1. Ta2NiRh [I4/mmm]: r2SCAN meta-GGA ε2^inter(0.5 eV) 71, ε2^inter(0.75 eV) 40, ε2^inter(1 eV) 36, ε2^inter(1.25 eV) 34, ε2^inter(1.5 eV) 36, ε2^inter(2 eV) 29
2. Na3Bi3PaSe8 [R-3m]: r2SCAN+rVV10 electric field gradient (EFG) Vzz at sodium nuclei -0.094 ×10²¹ V/m², asymmetry parameter of the electric field gradient at Na 0.77, magnitude of CQ(Na) 0.237 MHz, frequency of the uppermost Na NQR line 0.130 MHz, electric field gradient (EFG) Vzz at bismuth nuclei 4.87 ×10²¹ V/m², asymmetry parameter of the electric field gradient at Bi 0.56